According to optB86b-vdW, GeSi₇ [Cm] (lattice parameters set to SnSi₇ values) has a calculated E_g of 0.64 eV. According to PBEsol, Cu₄Ca₂SeS₃ [Cm] has a direction-averaged hole mass m_h (harmonic mean) of 0.340 m_e, a VRH shear modulus G of 32.57 GPa, a VRH Young's modulus of 86.47 GPa, a highest Γ-point phonon frequency of the simulation cell of 303.9 cm^-1, a mixing energy relative to CaCu₂S₂ and CaCu₂Se₂ in the P3̄m1 structure of 5.146 meV atom⁻¹ and a ν_H of 0.328. At the r2SCAN level, Ni₂CaSr [Amm2] shows an energy width ΔE of the hyperbolic window of 0.00 eV and a mean imaginary part of the interband dielectric function from 800 to 2500 nm of 20. According to r²SCAN+U shifted to the HSE06 gap, K2Mn(SO4)2·2H2O [P-1] has an energy at which direct absorption first reaches 1 per micrometre of 6.73 eV, a calculated onset energy in excess of the band gap E_g of 0.83 eV, an energy at which direct absorption first reaches 10 per micrometre of 7.63 eV, an α at 589 nm (direct transitions only) of 0.00 per μm and a theoretical maximum power conversion efficiency of a 0.5 μm thick solar cell from direct absorption of 0.0 %. According to r²SCAN+rVV10, hexagonal antiperovskite BiBa₃N (at 300 kelvin) has a median group velocity v_g of the heat carriers in the direction of maximum thermal conductivity of 1.9 km/s and a median lifetime of the phonons responsible for heat conduction along the easiest heat-flow direction of 5.1 ps. At the HSE06 level, Be₂MgS₃ [R3m] shows a heat of formation of -1.19 eV per atom. According to r²SCAN + spin-orbit coupling, holes in Na2S·5H2O [Cmcm] (remark: The holes are so heavy that they may hop rather than move in bands, which the calculation assumes) has a maximum power factor per unit relaxation time (PF/τ) at room temperature of 13 ×10¹⁰ W/(m K² s) and a maximum power factor per unit relaxation time (PF/τ) at 900 K of 14 ×10¹⁰ W/(m K² s). At the r2SCAN level, LuY3O6 [C2] (remark: signs depend on the cell's orientation) shows a r12^el of 0.03 pm/V, a r61^el of 0.03 pm/V, a r22^el of 0.03 pm/V, a r43^el of -0.05 pm/V, a r63^el of 0.00 pm/V and a r41^el of 0.00 pm/V. According to HSE06, MoK₂Br₆ [I4/m] has a calculated E_g of 1.40 eV. At the r2SCAN level, Fe₂Ca₂Si₂N [C2/m] (remark: metallic, and in good metals electrons carry most of the heat) shows a B/G of 1.41, a speed of longitudinal sound waves of 6.60 km/s, a shear sound velocity of 3.98 km/s, a Debye sound velocity v_D of 4.41 km/s, a T_D of 520 K and a minimum lattice thermal conductivity of 1.3 W m-1 K-1. In experiments on unstrained HfO2 (phase not stated), the smallest direct gap is 5.9 eV. According to AM05, t-HfO₂ (uniaxially strained by +4.5% along [001]) has a calculated lowest direct band-gap energy E_dir of 4.792 eV. At the r2SCAN level, Si₁₉.₄La₁₅.₅Y₃.₉O₄₈.₄N₁₂.₉ glass (remark: a learned potential made the glass) shows a formation energy E_f of -2.947 eV per atom.